First-principles data

1. TlVN2 [No. 227]: PBEsol conventional cell volume (Z = 8) 549.3 Å³